Computed values

With r²SCAN+rVV10, we obtain for monoclinic Br3 F2 Pu2 (C2/m) a Pu spin moment magnitude (with SOC) of 4.62 μB and a net μ_spin (SOC) of 10.72 μB per formula unit.

With DFT-r2SCAN, we obtain for monoclinic Ag₃CmF₇ (Cm) a Cm spin moment magnitude (with SOC) of 6.03 μB and a net μ_spin (SOC) of 5.87 μB per formula unit.